Computed values

At the PET-MAD-S 1.6+D3(BJ) (machine-learned potential) level, Cs2TeN2 [R-3m] shows a conventional cell volume (hexagonal axes, Z = 3) of 531.7 Å³ and a volume per atom of 35.45 Å³.
At the DFT (PBEsol) level, Si2 Sn1 [No. 141] shows a conventional cell volume (Z = 4) of 292.7 Å³.
At the SevenNet-l3i5 (machine-learned potential) level, Ca1 Ni2 Sb2 Zr1 [No. 160] shows a conventional cell volume (hexagonal axes) of 371.9 Å³ and a number of atoms in the cell of 18.
At the WC level, Mg2 Mn3 O8 [No. 12] shows a conventional cell volume (26 atoms) of 262.5 Å³.
At the PET-OMat-S (machine-learned potential) level, InAl3As4 [Amm2] shows a conventional cell volume of 399.0 Å³ and a number of atoms in the cell of 16.
At the MACE-MPA-0 (machine-learned potential) level, PtCuGaAl [F-43m] shows a conventional cell volume (Z = 4) of 225.1 Å³.
According to r2SCAN+rVV10, K4CdAs2 [R-3m] has a conventional cell volume (hexagonal axes) of 790.5 Å³ and a number of atoms in the cell of 21.
At the DFT (PBEsol) level, TiW2MoCo8 [P3m1] shows a conventional cell volume (Z = 1) of 139.2 Å³ and a volume per atom of 11.60 Å³.
At the SevenNet-0 (machine-learned potential) level, Br4 K1 Sc1 [No. 65] shows a conventional cell volume (Z = 2) of 448.4 Å³.
According to DFT (r2SCAN), BaZnF4 [Cmc21] has a conventional cell volume of 355.7 Å³, a number of atoms in the cell of 24 and a volume per atom of 14.82 Å³.
According to r2SCAN+SOC, Ca3Pt4Si2 [C2/m] has a conventional cell volume of 356.4 Å³, a number of formula units Z of 2 and a volume per atom of 19.80 Å³.
According to r2SCAN+rVV10, Ca2 I6 Th1 [No. 12] has a conventional cell volume (18 atoms) of 699.1 Å³.
According to DFT (r2SCAN), half-Heusler HfNiSn [F-43m] has a conventional cell volume of 223.7 Å³ and a number of atoms in the cell of 12.
According to CHGNet 0.3.0 (machine-learned potential), CsCl-type CsI [No. 221] has a conventional cell volume of 102.2 Å³, a number of formula units Z of 1 and a volume per atom of 51.11 Å³.
According to DFT (PBE), Hf1 O2 [No. 12] has a conventional cell volume of 351.6 Å³, a number of formula units Z of 8 and a volume per atom of 14.65 Å³.
According to vdW-DF2, Ni4 Pd1 Ti1 [No. 216] has a conventional cell volume of 317.8 Å³ and a number of atoms in the cell of 24.
At the r2SCAN+rVV10 level, Ag3 Br8 In1 [No. 12] shows a conventional cell volume (Z = 2) of 666.0 Å³.
At the DFT (PBEsol) level, Mg1 Se3 Zn2 [No. 156] shows a conventional cell volume of 283.4 Å³ and a number of formula units Z of 2.
At the DFT (PBE) level, Li15 Si3 Zn2 [No. 166] shows a conventional cell volume (hexagonal axes, Z = 3) of 910.2 Å³.
At the DFT (LDA) level, Al5 B3 Zr4 [No. 187] shows a conventional cell volume (12 atoms) of 174.3 Å³.
According to EAM (force field), Cu2 Mo1 Ti5 [No. 139] has a conventional cell volume (16 atoms) of 257.0 Å³ and a volume per atom of 16.06 Å³.
According to MACE-MPA-0+D3(BJ) (machine-learned potential), S1 Se1 W1 [No. 8] has a conventional cell volume (Z = 6) of 345.8 Å³.
According to DFT (r2SCAN), Bi1 Ca2 O6 V1 [No. 36] has a conventional cell volume of 587.6 Å³, a number of atoms in the cell of 40 and a volume per atom of 14.69 Å³.
According to DFT (r2SCAN), ordered ZnSe0.25S0.5Te0.25 [No. 82] has a conventional cell volume (16 atoms) of 358.2 Å³.